Calculated properties

| compound | space group | system | theory | result |
|---|---|---|---|---|
| NaLiAl2Se4 | I-4 | - | a learned potential, harmonic, on a structure that the potential relaxed and DFT didn't | upper-to-lower edge frequency ratio of the lowest phonon band gap (machine-learning potential, 1 if no gap) 1.12; MLIP zero-point energy E_ZPE 38.4 meV per atom; MLIP vibrational entropy S_vib at 298 K 255.2 J/(mol K) |
| Cs6OTe2 | Fm-3m | element: Cs | PET-OMAD, harmonic (on a structure that the potential relaxed and DFT didn't) | upper-to-lower edge frequency ratio of the lowest phonon band gap (machine-learning potential, 1 if no gap) 1.17; MLIP zero-point energy E_ZPE 13.6 meV per atom; MLIP vibrational entropy S_vib at 298 K 511.2 J/(mol K); constant-volume heat capacity CV at 298 K (MLIP, harmonic approximation) 220.5 J/(mol K); Cs phonon band center (MLIP) 54 cm^-1; single-axis rms vibrational amplitude of cesium at 298 K with a machine learning interatomic potential 0.189 Å |
| LiRuAl2 | Fm-3m | - | a learned potential, harmonic, on a structure that the potential relaxed and DFT didn't | upper-to-lower edge frequency ratio of the lowest phonon band gap (machine-learning potential, 1 if no gap) 1.19; MLIP zero-point energy E_ZPE 50.1 meV per atom; MLIP vibrational entropy S_vib at 298 K 94.8 J/(mol K) |
| BaC2N2S2 | #12 | - | a learned potential, harmonic, on a structure that the potential relaxed and DFT didn't | upper-to-lower edge frequency ratio of the lowest phonon band gap (machine-learning potential, 1 if no gap) 2.17; MLIP zero-point energy E_ZPE 81.8 meV per atom; MLIP vibrational entropy S_vib at 298 K 198.1 J/(mol K) |
| Hf2Pd3 | #123 | - | PET-MAD, harmonic (on a structure that the potential relaxed and DFT didn't) | upper-to-lower edge frequency ratio of the lowest phonon band gap (machine-learning potential, 1 if no gap) 1; MLIP zero-point energy E_ZPE 22.1 meV per atom; MLIP vibrational entropy S_vib at 298 K 205.5 J/(mol K); constant-volume heat capacity CV at 298 K (MLIP, harmonic approximation) 121.0 J/(mol K) |
| Na3BeF5 | P4/nmm | - | a learned potential, harmonic, on a structure that the potential relaxed and DFT didn't | upper-to-lower edge frequency ratio of the lowest phonon band gap (machine-learning potential, 1 if no gap) 1.06; MLIP zero-point energy E_ZPE 57.3 meV per atom; MLIP vibrational entropy S_vib at 298 K 214.2 J/(mol K) |
| F5H4NO | #5 | - | a learned potential, harmonic, on a structure that the potential relaxed and DFT didn't | upper-to-lower edge frequency ratio of the lowest phonon band gap (machine-learning potential, 1 if no gap) 1.13; MLIP zero-point energy E_ZPE 147.3 meV per atom; MLIP vibrational entropy S_vib at 298 K 257 J/(mol K) |
| Ba2CrO6Ta | #225 | - | PET-OMat, harmonic (on a structure that the potential relaxed and DFT didn't) | upper-to-lower edge frequency ratio of the lowest phonon band gap (machine-learning potential, 1 if no gap) 1.05; MLIP zero-point energy E_ZPE 56.8 meV per atom; MLIP vibrational entropy S_vib at 298 K 223 J/(mol K); constant-volume heat capacity CV at 298 K (MLIP, harmonic approximation) 203 J/(mol K) |